DFT (r2SCAN) run on La2Mg3Zn3Ge3 in P-62m finished: Mg quadrupolar coupling magnitude = 4.81 MHz, highest NQR transition frequency for Mg = 1.39 MHz, zinc electric field gradient (Vzz) = 0.69 ×10²¹ V/m², Zn quadrupolar asymmetry parameter ηQ = 0.86, Zn quadrupolar coupling magnitude = 2.02 MHz, highest NQR transition frequency for Zn = 0.548 MHz